According to vdW-DF-cx, thulium oxyiodide (TmOI) in No. 129 has a volume of the unit cell of 134.4 Å³ and a number of atoms in the cell of 6.